Computed values

[HSE] Ce1 Pu2 S3 (space group P3̄m1): calculated band gap = 0.0 eV
[HSE] Be1 Rb2 S4 V1 (space group Fddd): calculated band gap = 1.4 eV
[GGA-PBEsol] Pd2BiTe (space group P-6m2), +1.2% uniaxial strain along [1-100]: calculated band gap = 0.0 eV
[HSE] Ba3Bi2O7 (space group I4/mmm): calculated band gap = 0.0 eV
[HSE] Cl4 Rb1 Tl3 (space group Cmmm): calculated band gap = 3.4 eV
[HSE] Al1 Ge8 K5 (space group R3̄m): calculated band gap = 1.6 eV
[r2SCAN+SOC] Fe3Si (space group Fm-3m), -2.4% uniaxial strain along [001]: calculated band gap = 0.0 eV; vs experimental value: unstrained Fe3Si (Fm-3m): band gap = 0 eV (metallic, no gap)
[HSE] B2 Ca3 N4 (space group Pnnm): calculated band gap = 3.6 eV
[HSE] Hg2 Mg1 Se1 Te2 (space group P3m1): calculated band gap = 0.6 eV
[DD-RSH-CAM] rock-salt CaSe, uniaxial strain ∥ [111]: +1%: calculated band gap = 3.5 eV; vs experimental value: unstrained CaSe (NaCl type, Fm-3m): band gap = 3.85 eV (single crystal, 2 K, indirect, X conduction band to Γ valence band)
[r²SCAN] Ca1 Cu2 Ga4 Y1 (space group Amm2): calculated band gap = 0.0 eV
[HSE] TlH2Br3 (space group C2/c): calculated band gap = 4.7 eV
[HSE] La2 O5 Se2 Zr2 (space group I4/mmm), 6 GPa: calculated band gap = 2.6 eV
[HSE] As1 Cu2 S3 (space group Cc): calculated band gap = 0.0 eV
[HSE] H1 N3 Si2 (space group Cmc2₁): calculated band gap = 6.6 eV
[r²SCAN] C1 Ge3 (space group Imm2): calculated band gap = 0.0 eV